At the r²SCAN level, InNi2Tm4Ge4 [C2/m] shows a reflectance at 450 nm of 47 %, a reflectance at 550 nm of 51 %, a reflectance at 633 nm of 51 % and a reflectance at 650 nm of 51 %. According to PET-OMat-S (machine-learned potential), Ru3TaSi2 [P4/mmm] has a C44 of 75.58 GPa, a Poisson's ratio from the Hill-averaged bulk and shear moduli of 0.332, a longitudinal sound velocity vl (polycrystalline) of 5.767 km/s, a polycrystalline shear wave velocity of 2.894 km/s and a θD from the mean sound velocity of 403.9 K. At the optB88-vdW level, Pb2AlNbO6 [Fm-3m] shows a Poisson's ratio from the Hill-averaged bulk and shear moduli of 0.276, a longitudinal sound velocity vl (polycrystalline) of 5.895 km/s, a polycrystalline shear wave velocity of 3.279 km/s and a θD from the mean sound velocity of 469.6 K. According to r²SCAN, ScAsTe [Pnma] has a ΔHf of -1.10 eV per atom.